Computed values

- BaLiSn (P63/mmc): vdW-DF-C09 conventional cell volume (6 atoms) 187.8 Å³
- tetragonal Pt2Ir3Al5 (P4/mmm): MACE-MPA-0 (machine-learned potential) volume of the unit cell 141.4 Å³, number of atoms in the cell 10, volume per atom 14.14 Å³